{"compound": "Co₂HfMg", "space_group": "No. 123", "method": "r2SCAN", "ΔHf [eV per atom]": -0.16}
{"compound": "Li₄MnO₆Rh", "space_group": "No. 5", "method": "HSE06", "max abs(m) in Mn atomic spheres [μB]": 2.65, "max abs(m) in Rh atomic spheres [μB]": 0.57, "max abs(m) in O atomic spheres [μB]": 0.11}
{"compound": "B₂Ba₂O₆Sr", "space_group": "No. 12", "method": "r2SCAN", "mean onsite force constant of the barium atoms [N/m]": 94, "mean onsite force constant of the strontium atoms [N/m]": 153, "mean onsite force constant of the boron atoms [N/m]": 590, "mean onsite force constant of the oxygen atoms [N/m]": 273}
{"compound": "AgAl2O2(AsO4)", "space_group": "C2/c", "method": "r2SCAN + spin-orbit coupling", "hole-band spin splitting [meV]": 0.00, "valence-band linear Rashba/Dresselhaus spin-splitting coefficient [eV Å]": 0.00, "spin splitting ΔCB [meV]": 0.00, "coefficient α of the linear-in-k spin splitting in the conduction band [eV Å]": 0.00}
{"compound": "wurtz-stannite Cu₂S₄SiZn", "method": "r2SCAN shifted to the HSE06 gap", "calculated offset of the absorption onset above the band gap [eV]": 0.27, "direct absorption onset at α = 10 μm⁻¹ [eV]": 3.94, "coefficient of direct absorption for 589 nm light [per μm]": 0.00, "limiting efficiency of a 0.5-micrometre-thick solar cell based on the direct absorption spectrum [%]": 5.8}
{"compound": "InPt₂Sc₂", "space_group": "No. 127", "system": "(201) slab, terminated by Pt over Sc", "method": "r2SCAN", "γ_surf [J/m^2]": 1.25}
{"compound": "F₅H₉N₃Ta", "space_group": "No. 14", "method": "r2SCAN+rVV10", "calculated smallest direct gap [eV]": 5.42, "calculated E_gap with SO coupling [eV]": 5.36}
{"compound": "wurtzite-derived Mg₂N₃P", "system": "+2% biaxial strain in the (100) plane, other dimensions held", "method": "PBEsol", "remark": "without LO-TO splitting", "maximum zone-center phonon frequency (no LO-TO splitting) [1/cm]": 957}
{"compound": "S₃SbSc₄", "space_group": "No. 12", "method": "r2SCAN+rVV10", "net magnetic moment μ [μB per atom]": 0.00}
{"compound": "Cl₆Na₂SnSr", "space_group": "No. 146", "method": "PET-OMAD-S (machine-learned potential)", "elastic tensor component C44 [GPa]": 9.76, "Poisson's ratio (Voigt–Reuss–Hill average)": 0.347, "polycrystalline longitudinal elastic wave velocity vl [km/s]": 3.407, "transverse elastic wave velocity in the polycrystal [km/s]": 1.649, "ΘD (elastic) [K]": 182.1}
{"compound": "BaGe₂Mg₂", "space_group": "No. 129", "method": "r2SCAN", "volume-normalized absorption cross section of a small nanosphere in water (400–700 nm) [μm²/μm³]": 10, "volume-normalized absorption cross section of a small nanosphere in water (700–1350 nm) [μm²/μm³]": 11}
{"compound": "NbO₄Tl₃", "space_group": "No. 44", "method": "GAM", "remark": "doubtful: it includes the strain energy of another functional's geometry", "ΔHf [eV per atom]": -1.46}
{"compound": "Ag₂AuPt", "space_group": "No. 25", "method": "r2SCAN", "a-axis length [Å]": 2.835, "unit cell dimension b [Å]": 4.085, "cell length c [Å]": 5.769, "density ρ [g/cm³]": 15.11, "average nearest-neighbor distance ⟨dNN⟩ [Å]": 2.835, "smallest interatomic separation [Å]": 2.835}
{"compound": "In2Al5As6P", "space_group": "R3m", "method": "HSE06", "CBM effective mass [m₀]": 0.33}
{"compound": "AuNi₂Pd₃", "space_group": "No. 123", "method": "r2SCAN", "CIELAB lightness": 85, "a* value": -1, "CIELAB b* (+ yellow, − blue)": 5, "CIELAB chroma C*": 5}
{"compound": "ordered Cd₀.₅Zn₀.₅Te₀.₂₅Se₀.₇₅", "space_group": "No. 5", "method": "r2SCAN+rVV10 and r2SCAN", "elastic constant C46 [GPa]": 0.2}